TiMn$_3$Ca$_2$Sr$_2$O$_{12}$ in Pm by r²SCAN+U → volume of the conventional unit cell 435.6 Å³, number of atoms in the cell 40
PbCdAs$_2$ in Ama2 by GGA-PBEsol → conventional cell volume (Z = 8) 946.1 Å³